orthorhombic Nb₃N₂ [Immm] by r²SCAN+rVV10 with HSE06's edges => n-type Schottky barrier height on GaN(101̄0) (r2SCAN+rVV10 with HSE06 band edges) 1.25 eV, Schottky barrier E_F − E_V at the junction with GaN(101̄0) (r2SCAN+rVV10, HSE06-corrected band edges) 1.99 eV